Simulation summary

Calculations on tetragonal sodium plumbite (Na$_2$PbO$_2$) (I4/mmm) with DFT-PBEsol yield an average DOS within approximately ±0.2 eV of the Fermi level of 0.343 states/eV per atom.

Calculations on orthorhombic WTaCSi (Pmm2) with WC yield an average DOS within approximately ±0.2 eV of the Fermi level of 0.424 states/eV per atom and an average band velocity magnitude at E$_F$ of 4.008 10⁵ m/s.